DFT results

Q: What does GGA-PBEsol give for Sc3FeO6 (space group R-3, no. 148) (remark: not the ground state)?
A: The E_f is -3.0 eV per atom.

Task: estimate the r²SCAN result for Hf4C2Sb (space group Cmcm).
Answer: E_f -0.8 eV per atom

Q: What does LAK give for germanium carbide (GeC) (space group P-4m2, no. 115)?
A: The E_f is 1.1 eV per atom.

Q: What does r²SCAN give for ZrTiCo2Cu2In2 (space group P-4m2, no. 115)?
A: The E_f is -0.1 eV per atom.